DFT results

We ran PET-OMat-S (machine-learned potential) on Co₈Fe [I4/mmm, #139] (+1.6% [100] uniaxial strain) and found that its total energy per atom referenced to zero strain is 1.851 meV/atom and its σ_uniaxial (tensile > 0) is 3.267 GPa.

When RbAc2GaSe5 [I4/mcm] (elements: metals) is calculated with DFT-HSE06, the lowest antisite pair formation energy is 0.66 eV.

When CsHgAsS3 [P21/c] (at 300 K) is calculated with r²SCAN+rVV10, the κL ∥ a (within one 100 nm grain) is 0.32 W m-1 K-1, the lattice thermal conductivity along the b axis within a single 100 nm grain is 0.47 W m-1 K-1 and the intragranular κ_lat along the c axis (grain size 100 nm) is 0.41 W m-1 K-1.

We ran r²SCAN with HSE06 band edges on a ZrRh₃/3C-SiC (110) Schottky junction (remark: this method failed its lab check) and found that its electron injection barrier is 0.70 eV and its hole injection barrier is 1.52 eV.

We ran DFT-r2SCAN on Pd₃Fe [I4/mmm, #139] and found that its resistivity–mean free path product along the worst axis is 13.2 ×10⁻¹⁶ Ω m² and its spin polarization of the current is 50 %.

When Pb₂Cu₃O₁₄N₂Se₂ [Cmc2₁, #36] is calculated with r²SCAN+rVV10, the root mean square displacement (RMSD) of N along the crystallographic a axis at 298 K is 0.143 angstrom, the rms vibrational amplitude of N in the b direction at 298 K is 0.128 angstrom, the rms displacement of N along c at 298 K is 0.130 angstrom, the root mean square displacement (RMSD) of Se along the crystallographic a axis at 298 K is 0.110 angstrom, the rms vibrational amplitude of Se in the b direction at 298 K is 0.095 angstrom and the rms displacement of Se along c at 298 K is 0.090 angstrom.

When Sn₆Rh₆Sr [Immm, #71] is calculated with DFT-r2SCAN, the unscreened free-carrier plasma energy ħω_p is 4.07 eV, the minimum Drude plasma frequency over polarization directions is 1.83 eV, the lowest-energy plasmon is 15.17 eV, the fraction of incident sunlight absorbed by an opaque specimen is 43 %, the visible light transmittance of a 10 nm film is 28 % and the bandwidth of hyperbolic dispersion is 0.65 eV.

We ran DFT-PBEsol on Al₂GaIn₃P₆ [P4̄m2, #115] and found that its me* is 0.14 mₑ.